First-principles data

Cr3RhN (Pm-3m)
functional: HSE06
calculated bandgap: 0.0 eV

Ba4BiI5 (Immm), neutral Ba vacancy (7-fold site), 30-atom cell
functional: r2SCAN+D3(BJ)-ATM
net μ_spin per cell: 2 μ_B
max. atomic spin moment m_s: 0.614 μ_B

C₁₂H₁₀Cl₂HgN₂O₄ (P1̄), pressurized to 1 GPa
functional: mTASK
calculated bandgap: 3.2 eV

PaZnCl₆ (C2/m)
functional: r2SCAN+rVV10
distance between the nearest zinc and chlorine atoms: 2.45 Å
distance between the nearest protactinium and chlorine atoms: 2.62 Å